DFT results

TiTa3Co8 [P-4m2] | EAM (force field) | cell volume (12 atoms): 156.4 Å³
NiCr2Se4 [C2/m, #12] | r²SCAN | cell volume (Z = 2): 263.1 Å³
low cristobalite (SiO2) | r²SCAN | cell volume: 172.6 Å³ | number of atoms in the cell: 12
WMoSe4 [P3m1, #156] | r²SCAN+rVV10 | cell volume: 122.1 Å³ | number of formula units Z: 1
FePtCu2 [P4mm, #99] | r²SCAN+rVV10 | cell volume (Z = 1): 50.36 Å³
HfSnGe2O8 [Cmm2] | GGA-PBEsol | cell volume: 260.2 Å³ | number of atoms in the cell: 24 | volume per atom: 10.84 Å³
Cu2PbS2Te [Imm2, #44] | MACE-MPA-0 (machine-learned potential) (remark: doubtful: it relaxed to a cell whose proportions differ from the given one's by over 8%) | cell volume (Z = 2): 289.9 Å³
HfMoSi [P-62m, #189] | HSE06 | cell volume: 147.4 Å³ | number of formula units Z: 3
GePTe3 [R-3, #148] | LDA | cell volume (hexagonal axes): 799.7 Å³ | number of atoms in the cell: 30
antifluorite Na2O | GGA-PBEsol | cell volume (12 atoms): 169.0 Å³
IrGe [P213] | GGA-PBEsol | cell volume (Z = 4): 115.1 Å³ | volume per atom: 14.39 Å³
wurtzite GaSb | GGA-PBE | cell volume: 119.9 Å³ | number of formula units Z: 2 | volume per atom: 29.97 Å³
Mo3Ag [Cmmm, #65] | GGA-PBEsol | cell volume (8 atoms): 125.1 Å³
LaCrO3 [R-3c, #167] | r²SCAN (remark: not the ground state) | cell volume (hexagonal axes, 30 atoms): 353.5 Å³
β-Ag2HgI4 | r²SCAN+D4 | cell volume (14 atoms): 518.7 Å³ | volume per atom: 37.05 Å³
LiRuGa2 [Fm-3m] | PET-MAD-S 1.6 (machine-learned potential) | cell volume: 216.3 Å³ | number of formula units Z: 4 | volume per atom: 13.52 Å³
Ca2Bi4O7I2 [Cmm2] | r²SCAN+rVV10 | cell volume (Z = 2): 618.3 Å³
Nb4MoAl [P4/mmm, #123] | PET-MAD-S 1.6 (machine-learned potential) | cell volume (Z = 1): 104.2 Å³ | volume per atom: 17.37 Å³
Ba2STe [R3m, #160] | LDA | cell volume (hexagonal axes): 427.2 Å³ | number of formula units Z: 3
HgO [P3_221, #154] | r²SCAN+rVV10 | cell volume: 96.24 Å³ | number of atoms in the cell: 6
C3H9ClN2O2 [P21] | r²SCAN+rVV10 | cell volume: 307.0 Å³ | number of atoms in the cell: 34
LaPo [Fm-3m, #225] | r²SCAN-L | cell volume (Z = 4): 291.6 Å³
LaPdAuSn2 [P4/nmm] | r²SCAN | cell volume: 234.9 Å³ | number of atoms in the cell: 10
Lu3Ni2PdPb3 [P-62m, #189] | SevenNet-l3i5 (machine-learned potential) | cell volume (Z = 1): 189.8 Å³ | volume per atom: 21.09 Å³